First-principles data

We ran DFT-r2SCAN on Bi$_{2}$GeO$_{5}$ in Pnma and found that its energy above the ground-state hull is 52 meV atom⁻¹, its cohesive energy is 4.32 eV/atom, its ρ$_{calc}$ is 7.89 g/cm3 and its ΔE$_{f}$ with SOC is -1.367 eV/atom. We ran DFT-r2SCAN on CeBiHf6Si8O32 in I-4 (remark: the magnetic order is undecided) and found that its maximum local moment m$_{max}$ is 0.16 Bohr magnetons, its μ$_{0M}$ is 0.02 T and its magnetic energy difference ΔE = E$_{other}$ − E$_{FM}$ (lowest-energy other order) is 0.0 meV per magnetic atom. When Al$_{7}$Ba$_{3}$Mg$_{2}$ in R$\bar{3}$m is calculated with DFT-r2SCAN, the hyperbolic bandwidth is 0.00 eV and the average interband dielectric loss factor ε″ over the 800–2500 nm band is 42. When AcBLi$_{2}$S$_{4}$ in I$\bar{4}$2m is calculated with DFT-HSE06, the calculated band gap is 2.83 eV.